{"compound": "hexagonal WC", "space_group": "P-6m2", "method": "LDA", "unit-cell volume (2 atoms) [Å³]": 20.22}
{"compound": "LiTlCd2Se4", "space_group": "I-42m", "method": "r2SCAN+rVV10", "unit cell volume (16 atoms) [Å³]": 441.3, "volume per atom [Å³]": 27.58}
{"compound": "ordered Ba0.75Ca0.25S", "space_group": "No. 123", "method": "r²SCAN", "unit cell volume (8 atoms) [Å³]": 247.6}
{"compound": "ordered Si0.5Ge0.5", "space_group": "No. 44", "method": "revPBE", "cell volume V [Å³]": 454.6, "number of atoms in the cell": 20}
{"compound": "AuHg2AlS4", "space_group": "I-42m", "method": "r²SCAN", "cell volume V (16 atoms) [Å³]": 373.7, "volume per atom [Å³]": 23.35}
{"compound": "ScRh6Al5", "space_group": "Cmmm", "method": "r²SCAN", "conventional cell volume [Å³]": 329.3, "number of formula units Z": 2}
{"compound": "NaZn4As3", "space_group": "R-3m", "method": "r²SCAN", "unit cell volume (hexagonal axes, Z = 3) [Å³]": 485.0}
{"compound": "WC-type vanadium(IV) carbide", "method": "MACE-MPA-0 (machine-learned potential)", "unit-cell volume [Å³]": 18.88, "number of atoms in the cell": 2}
{"compound": "Na3IF2", "space_group": "No. 164", "method": "SOGGA11", "conventional cell volume (6 atoms) [Å³]": 130.4}
{"compound": "AlHfTi2N4", "space_group": "P2/m", "method": "r²SCAN", "unit cell volume (8 atoms) [Å³]": 78.79}
{"compound": "Na2O (sodium monoxide)", "space_group": "No. 224", "method": "r²SCAN", "cell volume V (6 atoms) [Å³]": 124.1}
{"compound": "CrB4 (chromium tetraboride)", "space_group": "No. 58", "method": "r²SCAN", "unit cell volume [Å³]": 73.15, "number of formula units Z": 2}